DFT results

DFT-r2SCAN run on monoclinic scandium titanium nitride (Sc₁₇Ti₁₈N₃₆) (C2/m) finished: net magnetic moment = 0.00 μB/formula unit
MN15-L run on tetragonal strontium platinum manganese germanide (SrPtMnGe₂) (I4̄m2) (remark: another spin order may be lower) finished: net magnetic moment = 3.94 μB/formula unit
r²SCAN+U run on orthorhombic Mn₂SiO₄ (Imma) finished: net magnetic moment = 0.00 μB/formula unit
r²SCAN+U run on Ag3FeF8 (P1) finished: net magnetic moment = 0.00 μB/formula unit
DFT-r2SCAN run on rhombohedral thallium mercury ruthenium oxide (Tl₃HgRu₄O₁₄) (R3̄m) (remark: the magnetic order is undecided) finished: net magnetic moment = 4.33 μB/formula unit
SOGGA run on MgV2Te4 (C2/m) (remark: another spin order may be lower) finished: net magnetic moment = 3.99 μB/formula unit
DFT-HSE06 run on monoclinic ScLi₄TeBr₅ (C2/m) finished: net magnetic moment = 0.00 μB/formula unit
DFT-r2SCAN run on tetragonal calcium lanthanum oxide (CaLaO₂) (I4₁/amd) finished: net magnetic moment = 0.00 μB/formula unit